Computed values

## ScAl$_4$Sb$_3$P$_2$ (P1)
LDA results
volume of the unit cell (10 atoms): 255.3 Å³

## Ba$_2$CaTaSe$_6$ (C2/m)
SevenNet-0 (machine-learned potential) results
cell volume (Z = 2): 605.0 Å³
volume per atom: 30.25 Å³

## TiRuAl$_2$ (F-43m)
PBEsol results
volume of the conventional unit cell (16 atoms): 226.4 Å³
volume per atom: 14.15 Å³

## Ta$_4$Nb$_2$Mo$_5$W (I4/mmm)
r2SCAN results
volume of the conventional unit cell: 400.0 Å³
number of formula units Z: 2

## Sc$_2$SeS$_2$ (Fddd)
r2SCAN results
conventional cell volume: 1788 Å³
number of formula units Z: 16

## Ir$_2$Si (Fm-3m)
r2SCAN results
volume of the conventional unit cell (Z = 4): 176.5 Å³
volume per atom: 14.71 Å³

## K$_2$SO$_3$ (dipotassium sulfite) (P-3m1)
r2SCAN results
cell volume: 212.9 Å³
number of formula units Z: 2

## Mn$_2$SnGe (P1)
r2SCAN results
unit cell volume: 1349 Å³
number of formula units Z: 19

## SrLaAg$_2$Si$_2$ (P-3m1)
HISS+SOC results
unit cell volume (6 atoms): 146.7 Å³

## SiSe (silicon monoselenide) (Fm-3m)
r2SCAN+rVV10 results
conventional cell volume (8 atoms): 159.7 Å³

## NaSc2NbN4 (Fmm2)
r2SCAN results
conventional cell volume: 370.0 Å³
number of formula units Z: 4

## Ca$_3$VO$_4$ (Cmmm)
HSE06 results
remark: not the ground state
unit cell volume: 203.3 Å³
number of atoms in the cell: 16

## CuPtSb (F-43m)
mBEEF results
cell volume: 219.9 Å³
number of atoms in the cell: 12

## AlW$_2$ (Fmmm)
EAM (force field) results
remark: doubtful: it relaxed to a cell whose proportions differ from the given one's by over 8%
unit cell volume (Z = 4): 200.6 Å³

## monoclinic silver orthovanadate
optB86b-vdW results
unit-cell volume: 460.2 Å³
number of formula units Z: 4

## CuV$_2$O$_6$ (copper(II) metavanadate) (P-1)
r2SCAN+U results
unit cell volume: 110.6 Å³
number of atoms in the cell: 9

## SnS$_2$ (stannic sulfide) (Pna2$_1$)
PBEsol results
cell volume (12 atoms): 327.8 Å³

## Sc6Ni16Si7 (Fm-3m)
r2SCAN results
unit cell volume (Z = 4): 1464 Å³

## NaH$_2$P$_3$O$_6$F$_6$ (C2/c)
r2SCAN+rVV10 results
volume of the conventional unit cell: 959.0 Å³
number of formula units Z: 4

## VHfWC$_3$ (P-3m1)
r2SCAN+SOC results
cell volume V: 126.2 Å³
number of atoms in the cell: 12
volume per atom: 10.51 Å³

## WReSn (I4/mmm)
r2SCAN results
unit cell volume: 218.5 Å³
number of atoms in the cell: 12

## In$_5$Sb$_4$As (R3m)
SevenNet-l3i5 (machine-learned potential) results
conventional cell volume (hexagonal axes): 1057 Å³
number of atoms in the cell: 30

## Ti$_2$Nb$_{10}$InSn$_3$ (Pmmm)
r2SCAN results
volume of the conventional unit cell (Z = 1): 297.0 Å³

## NOF (P212121)
SevenNet-0+D3(BJ) (machine-learned potential) results
remark: doubtful: it relaxed to a cell whose proportions differ from the given one's by over 8%
unit cell volume (Z = 4): 195.3 Å³

## LiCa$_3$GdPd$_{11}$O$_{16}$ (Cm)
r2SCAN results
conventional cell volume: 762.9 Å³
number of atoms in the cell: 64
volume per atom: 11.92 Å³

## CaMgO2 (P4/mmm)
PBE results
conventional cell volume (4 atoms): 48.66 Å³

## KNbN$_2$ (P3$_1$21)
r2SCAN results
conventional cell volume: 218.0 Å³
number of formula units Z: 3

## ZrMoIr$_2$Si$_2$ (Pmn2$_1$)
r2SCAN results
unit cell volume: 180.4 Å³
number of formula units Z: 2
volume per atom: 15.03 Å³

## Tl$_2$YBiS$_4$ (P-1)
PBEsol results
volume of the unit cell (Z = 2): 401.0 Å³

## HfTi3O8 (C222)
PET-MAD-S 1.6 (machine-learned potential) results
cell volume V (24 atoms): 288.6 Å³

## In$_4$Se$_3$ (tetraindium triselenide) (Pnnm)
RPBE results
conventional cell volume (28 atoms): 903.0 Å³
volume per atom: 32.25 Å³

## Ga$_6$P$_5$Sb (Cm)
PBEsol results
unit cell volume (Z = 2): 513.8 Å³
volume per atom: 21.41 Å³